First-principles data

Zr3Al2O (P4132), (001) surface, 5.5 Å film
functional: HSE
remark: doubtful: this k-mesh is coarse for a metal
surface electron affinity: 3.28 eV

Au4GaSb (P-1, No. 2)
functional: r²SCAN
elastic constant (C45): -3.4 GPa
elastic constant (C46): -8.5 GPa
elastic constant (C56): 8.0 GPa

Ag2BiGaS4 (I-42m, No. 121)
functional: HSE
calculated band gap: 1.30 eV

K2MgSnTe4 (I-42m)
functional: r²SCAN+rVV10
electron mass (in the ab plane): 0.39 m_e
electron mass (along c): 0.44 m_e